compound  space group  theory  B0 [GPa]
Ga3La2Eu  P4/mmm, No. 123  r2SCAN  49
Ni7TaP2  I4/mmm, No. 139  r2SCAN  215